Calculations on AgCuO2 in P63/mmc with DFT-r2SCAN yield a unit cell volume of 93.60 Å³, a number of formula units Z of 2 and a volume per atom of 11.70 Å³.